Simulation summary

Task: estimate the DFT-r2SCAN result for B7O3N5 (R3m, no. 160) (temperature: 300, grain: 20).
Answer: LTC in the direction of easiest heat flow at room temperature from the phonon Boltzmann equation at the r2SCAN level 142.86 W/m-K, Tr(κL)/3 of the isotopically pure material at room temperature (BTE, r2SCAN functional) 146.44 W/m-K, τ_4ph⁻¹/τ_tot⁻¹ for heat-carrying modes (r2SCAN-BTE, T = 300 K) 2.4 %, phonon MFP at 50% of cumulative κL at room temperature from the Boltzmann transport equation with r2SCAN 150.8 nm, κ_lat along the a axis at room temperature from the phonon Boltzmann equation in r2SCAN 142.86 W/m-K and lattice thermal cond. κ_latt ∥ b (T = 300 K, r2SCAN, Boltzmann eq.) 142.86 W/m-K

Task: estimate the r2SCAN+D3(BJ) result for carbon tetrabromide phase II (under 2 GPa pressure).
Answer: a-axis length 20.16 angstrom, unit-cell parameter b 11.22 angstrom, cell parameter along the c axis 19.76 angstrom, crystal density 4.268 g/cc, average nearest-neighbor distance 1.937 angstrom and minimum first-shell distance around C 1.933 angstrom
In the lab, CBr4 (C2/c) at ambient pressure shows a density of 3.42 g/cm³.

Q: What does DFT-r2SCAN give for a random alloy of Bi1.5La0.5Sn2O7 (Fd-3m, no. 227) (remark: The cell didn't keep the structure that is given, since the atoms of one kind of site moved 0.29 Å together, so its values are those of a distorted form)?
A: The average La–O bond length is 2.56 angstrom and the average Bi–O bond length is 2.59 angstrom.

Q: What does r2SCAN+U shifted to the HSE06 gap give for NaNi2H3S2O10 (C2/m)?
A: The direct absorption onset at α = 1 μm⁻¹ is 5.72 eV, the theoretical absorption threshold measured from the band-gap energy is 0.62 eV, the direct absorption onset at α = 10 μm⁻¹ is 6.22 eV, the direct absorption coefficient at 589 nm is 0.00 per μm and the η_max of an ideal 0.5 μm thick solar cell (direct transitions only) is 0.0 %.

Task: estimate the DFT-r2SCAN result for scandium aluminum silicide (Sc6AlSi2) (Immm, no. 71).
Answer: V/N 20.8 Å3/atom

Q: What does r2SCAN+rVV10 give for amorphous Ge38Te39Se23 (remark: a learned potential made the glass)?
A: The mass per unit volume is 5.048 g/cc, the Young's modulus (Y) is 21.4 GPa, the ⟨CN⟩ is 2.78, the mean bond length ⟨d⟩ is 2.569 angstrom and the energy of formation from the elements is -0.0325 eV/atom.

Q: What does DFT-r2SCAN give for the Mg-Pt-Zn compound MgPtZn2 (I4/mmm, no. 139)?
A: The ΔHf is -0.54 eV/atom.

Q: What does DFT-r2SCAN give for Ta4Ir5Sb5 (I-4) (at 300 K)?
A: The cubic anharmonicity of the forces at classical thermal amplitudes as a percentage of the harmonic term is 12, the percent of heat-carrying phonon scattering due to four-phonon processes is 2 and the percentage contribution of tunneling to thermal conductivity is 1.

Q: What does DFT-PBEsol give for Sc3InGaN5 (Imm2)?
A: The G_VRH is 116.9 GPa, the Hill Young's modulus EH is 294.7 GPa, the Voigt-Reuss-Hill Poisson ratio ν_VRH is 0.261, the aggregate compressional wave velocity VP is 7.878 km/s and the vt (polycrystal) is 4.483 km/s.

Q: What does DFT-r2SCAN give for the Zr-Pd-Zn compound ZrPd6Zn (P4/mmm, no. 123)?
A: The ΔHf is -0.62 eV/atom.

Task: estimate the DFT-r2SCAN result for the Hf-Ti-Ru compound HfTiRu2 (P4/mmm, no. 123).
Answer: bulk elastic modulus 217 GPa

Q: What does r2SCAN+rVV10 give for BaI2 (P-62m) (remark: without LO-TO splitting)?
A: The highest Γ-point phonon frequency is 112 1/cm.

Task: estimate the r2SCAN+U result for A-site-ordered perovskite Mn4Cu3PrO12 (remark: 4f levels left out).
Answer: M_tot (excl. 4f) 10.00 μB per formula unit, magnetisation excluding the 4f contribution 0.60 T and Fermi-level spin polarization in percent (4f moments excluded) 100

Q: What does DFT-r2SCAN give for Mg4Pd2PtAu (R-3m)?
A: The V/N is 16.1 Å3/atom.

Q: What does DFT-HSE06 give for Tl2Np2TiS6 (C2/m)?
A: The theoretical Eg^dir is 0.81 eV.

Q: What does DFT-r2SCAN give for ZnAlAsSe (R3m) (at 300 K)?
A: The intragrain lattice thermal conductivity along a for a grain size of 100 nm is 10 W/m-K, the intragrain lattice thermal conductivity along b for a grain size of 100 nm is 10 W/m-K and the single-grain lattice thermal conductivity κl (c axis, 100 nm grain) is 6.2 W/m-K.

Q: What does DFT-PBEsol give for B2PAs (P-4m2) (at 4 GPa) (remark: doubtful)?
A: The ε(0) is 9.8.

Task: estimate the HSE06 + spin-orbit coupling result for holes in barium niobium oxide (Ba2Nb2O7) (C2/m, no. 12).
Answer: maximum PF/τ at room temperature 9.8 ×10¹⁰ W/(m K² s), maximum PF/τ at 600 K 13 ×10¹⁰ W/(m K² s) and maximum PF/τ at 900 K 14 ×10¹⁰ W/(m K² s)

Q: What does r2SCAN+rVV10 give for amorphous Si92P8 oxide (remark: a learned potential made the glass)?
A: The ⟨Z*⟩ of O is -1.56 e, the ⟨Z*⟩ of P is 3.15 e and the ⟨Z*⟩ of Si is 3.21 e.

Task: estimate the DFT-r2SCAN result for barium platinum germanide (Ba2Pt8Ge) (Amm2, no. 38).
Answer: magnitude of the Ge quadrupole coupling constant 33.3 MHz and highest Ge NQR frequency 5.42 MHz

Q: What does r2SCAN + spin-orbit coupling give for electrons in silver fluorosulfate (AgSO3F) (P21, no. 4)?
A: The thermopower at 600 K for a doping level of 1e+18 cm⁻³ is -503 uV/K, the thermopower at 600 K for a doping level of 1e+19 cm⁻³ is -307 uV/K and the thermopower at 600 K for a doping level of 1e+20 cm⁻³ is -130 uV/K.

Q: What does r2SCAN with HSE06 band edges give for Al_Mg in MgSrBaSi2O7 (P21, no. 4) (defect formation energy minimized over growth conditions)?
A: The ΔEf(q = +1) with the Fermi energy at the VBM is -4.22 eV and the ΔEf(q = -1) with the Fermi energy at the VBM is 7.86 eV.

Task: estimate the r2SCAN+rVV10 result for Hg2Cu2SiSe5 (C2, no. 5).
Answer: V/N 23.5 Å3/atom

Task: estimate the DFT-r2SCAN result for yttrium silver selenide (Y2AgSe) (Cmcm, no. 63).
Answer: main component Vzz of the EFG tensor at Ag -12.3 ×10²¹ V/m², EFG asymmetry parameter η at the Ag site 0.09, main component Vzz of the EFG tensor at Se -2.69 ×10²¹ V/m² and EFG asymmetry parameter η at the Se site 0.50

Q: What does r2SCAN+rVV10 give for platinum iridium telluride (PtIrTe4) (P2/m, no. 10)?
A: The ΔHf is -0.40 eV/atom.

Task: estimate the PBEsol+DMFT result for Co2Al3 (I4/mmm).
Answer: largest long-lived d-shell local moment in the paramagnetic state 0.298 Bohr magnetons, maximum instantaneous local moment of a d shell 1.333 Bohr magnetons and quasiparticle mass enhancement factor m*/mb 1.607

Task: estimate the DFT-r2SCAN result for Ce2NpO6 (P-3m1).
Answer: E above hull 0.0 meV atom⁻¹, cohesive energy Ec 6.97 eV/atom, crystal density 8.48 g/cc and formation energy E_f calculated with spin–orbit coupling (SOC) -3.716 eV/atom

Task: estimate the r2SCAN+rVV10 result for tetragonal MoSi2(101)/rhombohedral Bi2Se3(0001).
Answer: shortest distance across the interface 2.26 angstrom and interfacial dipole shift 0.15 eV

Task: estimate the DFT-r2SCAN result for Mg5Cu4 (C2/m).
Answer: average Bader volume per Mg atom 6.6 Å^3 and average Bader volume per Cu atom 27.8 Å^3

Q: What does r2SCAN+rVV10 give for lead palladium bromide (Pb2PdBr6) (P21/c, no. 14)?
A: The rms displacement of Pb along the a axis at 298 K is 0.160 angstrom, the √⟨u_b²⟩ of Pb at 298 K is 0.162 angstrom, the square root of the c-axis mean-square displacement (MSD) of Pb at 298 K is 0.158 angstrom, the rms displacement of Pd along the a axis at 298 K is 0.124 angstrom, the √⟨u_b²⟩ of Pd at 298 K is 0.122 angstrom and the square root of the c-axis mean-square displacement (MSD) of Pd at 298 K is 0.122 angstrom.

Task: estimate the r2SCAN + spin-orbit coupling result for rubidium mercury bromide (RbHg3Br7) (C2/m, no. 12).
Answer: VB spin splitting 0.00 meV, k-linear spin-splitting coefficient of the valence band 0.00 eV Å, spin splitting of the conduction band 0.00 meV and SOC-induced spin-splitting parameter α (conduction band) 0.00 eV Å

Task: estimate the r2SCAN+U result for Ti2Mn6Ca7SrO20 (P1, no. 1).
Answer: net magnetic moment μ 0.44 Bohr magnetons per atom